Calculated properties

SrCu2F8 in C2/m by r2SCAN+rVV10 -> electron effective mass parallel to the layers 2.2 m0, electron density-of-states effective mass 2.9 m0, electron effective density of states (Nc) at room temperature 1.2e+20 cm^-3, ΔE to next CB 0.16 eV, hole effective mass m<sub>p</sub>* 3.6 m0, in-plane m<sub>h</sub>* 40 m0
C<sub>5</sub>H<sub>3</sub>CuIN<sub>3</sub>S in P2<sub>1</sub>/c, #14 by r2SCAN+rVV10 -> electron effective mass parallel to the layers 6.7 m0, electron density-of-states effective mass 6.9 m0, electron effective density of states (Nc) at room temperature 4.5e+20 cm^-3, ΔE to next CB 0.00 eV, hole effective mass m<sub>p</sub>* 4.7 m0, in-plane m<sub>h</sub>* 3.1 m0